{"compound": "Ta8Cr", "space_group": "I4/mmm", "method": "PBEsol", "electronic density of states near the Fermi level (within about 0.2 eV) [states/eV per atom]": 1.235}